Calculations on Zr<sub>3</sub>V<sub>3</sub>Au<sub>2</sub> [R32, No. 155] with PBEsol yield a conventional cell volume (hexagonal axes, 24 atoms) of 410.6 Å³ and a volume per atom of 17.11 Å³.
Calculations on Cu<sub>2</sub>CdSiSe<sub>2</sub>Te<sub>2</sub> [C2, No. 5] with HSE06 yield a conventional cell volume (16 atoms) of 406.4 Å³.
With PBE, we obtain for ordered Cd<sub>0.5</sub>Hg<sub>0.5</sub>S<sub>0.5</sub>Se<sub>0.5</sub> [R3m, No. 160] a conventional cell volume (hexagonal axes, 12 atoms) of 340.9 Å³.
With RPBE, we obtain for rock-salt silver monochloride [Fm-3m, No. 225] a conventional cell volume (8 atoms) of 191.8 Å³.
Calculations on La2Al2SiGeO10 [C2] with SevenNet-l3i5+D3(BJ) (machine-learned potential) yield a conventional cell volume of 376.3 Å³ and a number of formula units Z of 2.
With r2SCAN, we obtain for TiV2O7 [C2/m] a conventional cell volume of 715.2 Å³ and a number of atoms in the cell of 60.
With r2SCAN, we obtain for Sc<sub>3</sub>TaRh<sub>12</sub> [P4/mmm, No. 123] a conventional cell volume (Z = 1) of 235.4 Å³.
Calculations on chalcopyrite silver gallium ditelluride with PBE+D3 yield a conventional cell volume of 497.2 Å³ and a number of formula units Z of 4.
Calculations on cubic Laves phase GdPt<sub>2</sub> with PBE yield a conventional cell volume of 461.0 Å³ and a number of atoms in the cell of 24.
With r2SCAN+rVV10, we obtain for LaFeTe<sub>3</sub> [Pm-3m, No. 221] a conventional cell volume (Z = 1) of 142.9 Å³.
With r2SCAN+rVV10, we obtain for Cs<sub>3</sub>Ce<sub>2</sub>ZrS<sub>6</sub> [C2/m, No. 12] a conventional cell volume of 698.9 Å³, a number of formula units Z of 2 and a volume per atom of 29.12 Å³.
With SevenNet-l3i5+D3(BJ) (machine-learned potential), we obtain for In<sub>2</sub>Ga<sub>4</sub>PAs<sub>5</sub> [P3m1, No. 156] a conventional cell volume (12 atoms) of 291.9 Å³.
Calculations on Cd2NiO2(OH)2 [R-3m] with r2SCAN yield a conventional cell volume (hexagonal axes) of 275.4 Å³ and a number of formula units Z of 3.
With PBEsol, we obtain for Mg<sub>5</sub>Co<sub>9</sub>P<sub>7</sub> [P-6, No. 174] a conventional cell volume of 255.5 Å³, a number of atoms in the cell of 21 and a volume per atom of 12.17 Å³.
With MACE-MPA-0 (machine-learned potential), we obtain for Ti<sub>2</sub>MoNi [P4/mmm, No. 123] a conventional cell volume (4 atoms) of 59.34 Å³.
With PBEsol, we obtain for AlN (aluminium nitride) [P-6m2, No. 187] a conventional cell volume of 17.78 Å³ and a number of formula units Z of 1.
With PET-OMat-S (machine-learned potential), we obtain for LaCuAu<sub>2</sub> [I4/mmm, No. 139] a conventional cell volume (Z = 2) of 174.6 Å³.
With r2SCAN, we obtain for Cr<sub>2</sub>GeC (chromium germanium carbide) [R-3m, No. 166] a conventional cell volume (hexagonal axes) of 144.8 Å³ and a number of atoms in the cell of 12.
Calculations on Au<sub>2</sub>CuSn<sub>3</sub> [R-3c, No. 167] with PBEsol yield a conventional cell volume (hexagonal axes, Z = 6) of 764.4 Å³.
With PET-OMat-S (machine-learned potential), we obtain for PtNiGeSi [P2<sub>1</sub>, No. 4] a conventional cell volume (8 atoms) of 115.3 Å³ and a volume per atom of 14.42 Å³.
With r2SCAN, we obtain for CaYCo<sub>4</sub>B<sub>4</sub> [P4/mmm, No. 123] a conventional cell volume (Z = 1) of 120.6 Å³ and a volume per atom of 12.06 Å³.
Calculations on LaAu<sub>2</sub>AlSi [P4/nmm, No. 129] with r2SCAN yield a conventional cell volume (10 atoms) of 201.4 Å³ and a volume per atom of 20.14 Å³.
Calculations on HgBSe [R-3m, No. 166] with r2SCAN+rVV10 yield a conventional cell volume (hexagonal axes) of 359.1 Å³ and a number of atoms in the cell of 18.
Calculations on C<sub>9</sub>H<sub>11</sub>N<sub>3</sub>O<sub>2</sub> [Cc, No. 9] with r2SCAN+rVV10 yield a conventional cell volume of 900.0 Å³ and a number of formula units Z of 4.